r2SCAN with HSE06 band edges predicts that Ta on Lu's site in M'-LuTaO4 (P2/c) has a transition level above valence band (+2/+1) of 4.08 eV, a transition level above valence band (+1/0) of 4.86 eV, a transition level below conduction band (+1/0) of 0.89 eV, a transition level above valence band (0/-1) of 4.98 eV and a transition level below conduction band (0/-1) of 0.77 eV.

HSE06 predicts that O at the P position (O(P)) in CaIr2P2 (P3221, no. 154) has a transition level above valence band (0/-1) of 0.00 eV and a transition level below conduction band (0/-1) of 0.72 eV.

DD-RSH-CAM gives the H interstitial (H(i)) in BiRhS (P213, no. 198) a transition level above valence band (+1/0) of 0.76 eV and a transition level below conduction band (+1/0) of 0.00 eV.

r2SCAN with HSE06 band edges gives an O interstitial (O(i)) in Mg2O4Ti (P4122, no. 91) (remark: further charges may be stable) a transition level above valence band (+1/0) of 1.35 eV, a transition level below conduction band (+1/0) of 3.88 eV, a transition level above valence band (0/-2) of 3.58 eV and a transition level below conduction band (0/-2) of 1.66 eV.

HSE06 gives Al at the Ge position (Al(Ge)) in Ag2GeS2Te (Imm2, no. 44) a transition level above valence band (0/-1) of 0.03 eV and a transition level below conduction band (0/-1) of 0.95 eV.

HSE06 predicts that W at the Al position (W(Al)) in α-Al2O3 has a transition level above valence band (+3/+2) of 2.18 eV, a transition level below conduction band (+3/+2) of 5.91 eV, a transition level above valence band (+1/0) of 4.17 eV, a transition level below conduction band (+1/0) of 3.92 eV, a transition level above valence band (0/-1) of 7.10 eV and a transition level below conduction band (0/-1) of 0.99 eV.

r2SCAN with HSE06 band edges predicts that the Cu vacancy (Vac(Cu)) in sulvanite-type Cu3Se4V has a transition level above valence band (0/-1) of 0.16 eV and a transition level below conduction band (0/-1) of 1.57 eV.

HSE06 gives P at the N position (P(N)) in gamma-Ge3N4 (Fd-3m, no. 227) (remark: further charges may be stable) a transition level above valence band (+4/0) of 1.22 eV and a transition level below conduction band (+4/0) of 2.22 eV.

r2SCAN+rVV10 with HSE06 band edges predicts that F at the Se position (F(Se)) in Bi3LaSe6 (P21/m, no. 11) (site 2e at 0.97 0.25 0.11) (remark: further charges may be stable) has a transition level above valence band (+1/-1) of 1.28 eV and a transition level below conduction band (+1/-1) of 0.29 eV.

r2SCAN with HSE06 band edges predicts that an O interstitial (O(i)) in I3NdO9 (P21/c, no. 14) (remark: 4f levels left out) has a transition level above valence band (+2/+1) of 1.29 eV, a transition level below conduction band (+2/+1) of 3.62 eV, a transition level above valence band (+1/0) of 1.43 eV, a transition level below conduction band (+1/0) of 3.47 eV, a transition level above valence band (0/-2) of 2.40 eV and a transition level below conduction band (0/-2) of 2.50 eV.

HSE06 gives a monovacancy (V(Si)) in hexagonal diamond Si (P63/mmc, no. 194) (remark: In silicon so small a cell misses the pairing of the vacancy's bonds, so +1 comes out stable, which it isn't, and in r2SCAN the levels were 0.4 eV off) a transition level above valence band (+1/0) of 0.00 eV, a transition level below conduction band (+1/0) of 0.97 eV, a transition level above valence band (0/-1) of 0.45 eV, a transition level below conduction band (0/-1) of 0.52 eV, a transition level above valence band (-1/-2) of 0.72 eV and a transition level below conduction band (-1/-2) of 0.25 eV.

HSE06 gives N at the O position (N(O)) in O12P4RbTm (P21/c, no. 14) (site 4e at 0.27 0.05 0.6) (remark: further charges may be stable; 4f levels left out) a transition level above valence band (0/-1) of 2.49 eV and a transition level below conduction band (0/-1) of 5.09 eV.

DD-RSH-CAM predicts that the H interstitial (H(i)) in As2Cd3O8 (P21/c, no. 14) (remark: further charges may be stable) has a transition level above valence band (+1/-1) of 5.24 eV and a transition level below conduction band (+1/-1) of 0.10 eV.

HSE06 predicts that Sb on U's site in UO3 (Pm-3m) (remark: The perfect crystal gains by a distortion that a defect or a carrier set off in another calculation, so it is probably unstable at 0 K, and these numbers are for the undistorted form) has a transition level above valence band (0/-1) of 1.85 eV and a transition level below conduction band (0/-1) of 1.39 eV.

DD-RSH-CAM gives W at the Ta position (W(Ta)) in MgO6Ta2 (Pbcn, no. 60) a transition level above valence band (-2/-3) of 6.38 eV and a transition level below conduction band (-2/-3) of 0.75 eV.

r2SCAN with HSE06 band edges gives Li at the Ca position (Li(Ca)) in B2CaGeO6 (R-3, no. 148) (remark: further charges may be stable) a transition level above valence band (0/-1) of 1.66 eV and a transition level below conduction band (0/-1) of 5.04 eV.

r²SCAN predicts that a vacancy of S next to a vacancy of S in 2H-WS2 (P63/mmc) has a transition level above valence band (0/-1) of 0.79 eV.

HSE06 gives the H interstitial (H(i)) in ordered Mg0.5Zn0.5S (Pmc21, no. 26) a transition level above valence band (+1/-1) of 2.38 eV and a transition level below conduction band (+1/-1) of 1.50 eV.

r2SCAN+rVV10 with HSE06 band edges gives Gd on Cd's site in wurtzite CdSe (P63mc) (remark: further charges may be stable; 4f levels left out) a transition level above valence band (+1/0) of 1.57 eV and a transition level below conduction band (+1/0) of 0.02 eV.

DD-RSH-CAM predicts that O at the F position (O(F)) in C22H8F8 (P-1, no. 2) (site 2i at 0.24 0.8 0.23) has a transition level above valence band (0/-1) of 2.63 eV and a transition level below conduction band (0/-1) of 2.25 eV.

PBE0 predicts that Lu at the Hf position next to Al at the Hf position (Lu(Hf)–Al(Hf)) in monoclinic HfO2 (P21/c, no. 14) (remark: the host may rearrange around Al_Hf–Lu_Hf(0)) has a transition level above valence band (0/-2) of 1.66 eV.

HSE06 predicts that vanadium at the W position in Ba3O9W2 (R-3c, no. 167) (remark: further charges may be stable) has a transition level above valence band (+1/0) of 1.22 eV, a transition level below conduction band (+1/0) of 3.79 eV, a transition level above valence band (0/-1) of 1.22 eV, a transition level below conduction band (0/-1) of 3.79 eV, a transition level above valence band (-1/-2) of 4.03 eV and a transition level below conduction band (-1/-2) of 0.98 eV.

HSE06 predicts that Ge at the As position (Ge(As)) in As2Ga2Sr (P2/m, no. 10) (site 2m at 0.45 0 0.25) has a transition level above valence band (0/-1) of 0.01 eV and a transition level below conduction band (0/-1) of 0.81 eV.

DD-RSH-CAM gives La at the Sr position (La(Sr)) in BaO3Sr2 (Immm, no. 71) a transition level above valence band (+1/0) of 5.39 eV and a transition level below conduction band (+1/0) of 0.00 eV.

r2SCAN with HSE06 band edges predicts that Nb at the Zr position (Nb(Zr)) in GeO8Zr3 (I-42m, no. 121) (site 2a at 0 0 0) has a transition level above valence band (+1/0) of 3.39 eV, a transition level below conduction band (+1/0) of 2.34 eV and a transition level above valence band (0/-1) of 4.81 eV.

HSE06 gives Ga vacancy in AgGaS2 (Pna21) (remark: further charges may be stable) a transition level above valence band (+2/+1) of 0.11 eV, a transition level below conduction band (+2/+1) of 2.27 eV, a transition level above valence band (+1/-1) of 0.96 eV, a transition level below conduction band (+1/-1) of 1.42 eV, a transition level above valence band (-1/-3) of 1.69 eV and a transition level below conduction band (-1/-3) of 0.69 eV.

HSE06 gives interstitial H in SmOF (R-3m) (remark: 4f levels left out) a transition level above valence band (+1/-1) of 3.72 eV and a transition level below conduction band (+1/-1) of 2.52 eV.

HSE06 predicts that Cl at the O position (Cl(O)) in FMoO4Tm (C2/m, no. 12) (site 4i at 0.26 0 0.45) (remark: 4f levels left out) has a transition level above valence band (+1/0) of 3.46 eV and a transition level below conduction band (+1/0) of 1.76 eV.

HSE06 predicts that Pt on In's site in amorphous InGaZnO4 (mean over sites) (remark: this method failed its lab check; a learned potential made the glass; often metastable) has a transition level above valence band (-1/-2) of 3.64 eV, a transition level below conduction band (-1/-2) of -0.90 eV, a transition level above valence band (-1/-3) of 3.44 eV and a transition level below conduction band (-1/-3) of -0.71 eV.

r2SCAN with HSE06 band edges gives the Ni vacancy (V(Ni)) in La2MgNiO6 (R-3, no. 148) (remark: further charges may be stable) a transition level above valence band (+2/+1) of 0.83 eV, a transition level below conduction band (+2/+1) of 1.85 eV, a transition level above valence band (+1/0) of 0.88 eV, a transition level below conduction band (+1/0) of 1.80 eV, a transition level above valence band (0/-2) of 1.36 eV and a transition level below conduction band (0/-2) of 1.31 eV.

HSE06 gives S on C's site next to interstitial O in 4H-SiC (P63mc) (remark: at or just beyond a band edge in HSE06) a transition level above valence band (0/-1) of 3.21 eV and a transition level below conduction band (0/-1) of -0.07 eV.

HSE06 gives N at the O position (N(O)) in Bi2O9Se3 (P21/c, no. 14) (site 4e at 0.49 0.03 0.3) a transition level above valence band (+1/0) of 0.61 eV, a transition level below conduction band (+1/0) of 4.16 eV, a transition level above valence band (0/-1) of 1.49 eV and a transition level below conduction band (0/-1) of 3.29 eV.